- Ba₆Al₄(B₆O₁₃)(B₆O₁₄)(BO₃)₂ in P1̄, structure from r2SCAN relaxation: PBE0 theoretical band gap 7.04 eV
- Nb₄Mn in I4/m: HISS (remark: without LO-TO splitting) highest zone-center phonon frequency 264 cm⁻¹
- amorphous Lu₂O₃-doped ZrO₂ (9.3 mol% Lu₂O₃): r2SCAN+rVV10 (remark: a learned potential made the glass) density 6.097 g/cm³, Young's modulus 124.858 GPa, mean coordination of the cations 6.407, mean bond length 2.146 Å, formation energy -3.683 eV/atom
- silver tetrafluoroaurate in Cmc2₁: r2SCAN+rVV10 density 7.13 g/cm³, energy above competing phases 40 meV/atom, cohesive energy 2.97 eV/atom
- RbLi(NH₂)₂ in Pnma: r2SCAN and r2SCAN+rVV10 electronic permittivity 2.77, ionic permittivity 5.36, refractive index 1.66, birefringence 0.032, reflectance below the gap 0.062, electronic polarisability 7.26 Å³ per formula unit
- TiMo₃ in R3̄m, biaxial ε∥ = -3%, (112̄0) plane: DFT (PBEsol) theoretical band gap 0.00 eV
- a-Zn₀.₉Si₀.₁O₁.₁ in contact with GaN: r2SCAN with hybrid band edges (remark: a learned potential made the glass; this method failed a lab check: barrier for electrons) electron barrier -0.032 eV
- V₅Ir in Cmmm: r2SCAN meta-GGA volume 13.2 Å³ per atom
- ZrNi5B2 in Amm2: r2SCAN meta-GGA formation energy -0.34 eV per atom
- YCoGa in Pnma: r2SCAN meta-GGA electrons per atom (filled shells, Y 4d) 2.2, band centre from the Fermi level (filled shells, Y 4d) -2.14 eV, electrons per atom (filled shells, Co 3d) 7.8, band centre from the Fermi level (filled shells, Co 3d) -1.98 eV, electrons per atom (filled shells, Ga 4s) 1.2, band centre from the Fermi level (filled shells, Ga 4s) -6.70 eV
- ZnBeO₂ in I4̄2d, p-type carriers: HSE06 with spin–orbit coupling Seebeck coefficient at 900 K (doping 1e+18 per cm³) 855 μV/K, Seebeck coefficient at 900 K (doping 1e+19 per cm³) 657 μV/K, Seebeck coefficient at 900 K (doping 1e+20 per cm³) 459 μV/K, Seebeck coefficient at 900 K (doping 1e+21 per cm³) 267 μV/K
- Rb₂HgO₂(001)/SnO₂(110) junction, fit 2: r2SCAN+rVV10 work of separation 0.450 J/m², shortest distance across 2.82 Å, interface dipole -2.80 eV
- (102) Mg₅Si₃ surface in I4/mcm: DFT (PBEsol) surface energy 0.82 J/m²
- Fe₂NiGa in I4/mmm: r2SCAN meta-GGA colour CIELAB (L*) 80, colour CIELAB (a*) 1, colour CIELAB (b*) 6, colour CIELAB (C*) 6
- Ag₂SeO₄(001) with an YSb(100) overlayer: r2SCAN+rVV10 with HSE06 band edges (remark: this method failed a lab check: a barrier's change between two metals on one substrate) electron barrier 0.194 eV, hole barrier 1.84 eV
- Cs2AtBr7 in I4/mmm: r2SCAN+rVV10 shifted to the HSE06 gap refractive index at 589 nm (across c) 2.83, refractive index at 589 nm (along c) 4.84
- BaSrGa₄O₈ in Imm2, p-type carriers: HSE06 with spin–orbit coupling Seebeck coefficient at 900 K (doping 1e+18 per cm³) 875 μV/K, Seebeck coefficient at 900 K (doping 1e+19 per cm³) 677 μV/K, Seebeck coefficient at 900 K (doping 1e+20 per cm³) 479 μV/K, Seebeck coefficient at 900 K (doping 1e+21 per cm³) 282 μV/K
- Sr₃AgSbO₆ in R3̄c: r2SCAN shifted to the HSE06 gap refractive index at long wavelengths 1.90, electronic permittivity 3.62, refractive index at 589 nm 1.94, birefringence at long wavelengths 0.038, birefringence at 589 nm 0.043, Abbe number 37
- KSr(BH₄)₃ in Pna2₁: r2SCAN meta-GGA theoretical least direct gap 6.59 eV
- quartz-type germania, [0001] axis strained uniaxially by -3%: r2SCAN meta-GGA mean electron effective mass 0.41 electron masses
- Sr3CaPd in Cm: r2SCAN meta-GGA (remark: metallic, and in good metals electrons carry most of the heat) bulk over shear modulus 1.90, longitudinal sound speed 2.98 km/s, transverse sound speed 1.66 km/s, mean sound speed 1.85 km/s, Debye temperature 160 K, minimum lattice thermal conductivity 0.30 W/(m K)
- (0001) Cd₇Pb₂ surface in R3̄m: r2SCAN meta-GGA work function 4.13 eV
- Tl₃LaY₂S₆ in C2/m: HSE06 hybrid DFT theoretical least direct gap 2.62 eV, theoretical band gap with spin-orbit coupling 2.17 eV, theoretical least direct gap with spin-orbit coupling 2.45 eV
- Hf2Ti2Nb3 in R-3m: r2SCAN meta-GGA electrons per atom (filled shells, Hf 5d) 3.0, band centre from the Fermi level (filled shells, Hf 5d) -1.66 eV, electrons per atom (filled shells, Ti 3d) 2.8, band centre from the Fermi level (filled shells, Ti 3d) -1.16 eV, electrons per atom (filled shells, Nb 4d) 4.4, band centre from the Fermi level (filled shells, Nb 4d) -1.54 eV